Co2 S1 (Cmcm), pressurized to 8 GPa by vdW-DF2 -> average volume per atom 13.8 A^3/atom
Bi1 I1 Se1 (Pnma), calculated at 300 K by r2SCAN+rVV10 -> phononic part of the thermal conductivity for heat flow along the crystallographic a axis 0.38 W m-1 K-1, b-direction phonon thermal conductivity k_ph 2.1 W m-1 K-1, κ_L,c 0.48 W m-1 K-1
(102)-oriented Be1 O2 Zn1 surface (I-42d), O termination above Zn2Be2O2, from the bulk band edges by HSE06 -> valence band maximum below the vacuum level 7.50 eV
ordered Hg0.5Zn0.5S (Pmn2_1), antisite Zn on the Hg sublattice (ZnHg), growth conditions most conducive to defect formation by r2SCAN with HSE06 band edges -> formation energy E_f of the defect with charge 0 for a Fermi level at the top of the valence band -0.08 eV
C24H16Cd2N18 (P-1) by r2SCAN+rVV10 -> average Bader volume per Cd atom 14.5 Å^3, average Bader volume per C atom 10.3 Å^3, average Bader volume per N atom 14.0 Å^3, average Bader volume per H atom 6.0 Å^3
Ag1 Mo2 O8 Y1 (C2/m) by r²SCAN -> ΔE_f -2.32 eV/atom
F4 Na2 Pd1 (P2_1/c) by r²SCAN -> Fröhlich coupling constant α for holes 10.5, average ħω_LO 34 meV
β-MgMoO4 (C2/m), Ni atom occupying a Mo lattice site (NiMo) (site 2 of 2), on 1 of 4 sublattice sites by r²SCAN -> substitution energy E_sub 9.75 eV
Br2 I1 Nb1 O1 (C2) by HSE06+D3(BJ) -> ΔE_f -1.52 eV/atom
Al3 Pd2 Ru1 (P4/mmm) by r²SCAN -> DOS at the Fermi level 0.26 per eV per atom
Ca7SiN6 (Pbcn) by r²SCAN -> electron mass parallel to the c-axis 0.45 m_0, electron effective mass m_e* along the b direction 0.45 m_0, electron mass parallel to the a-axis 0.54 m_0
SrHg (110) contact to TiS3 (001) by r2SCAN+rVV10 with HSE06 band edges (remark: this method failed a lab check: a barrier's change between two metals on one substrate) -> n-type barrier height 0.34 eV, p-type barrier height 0.74 eV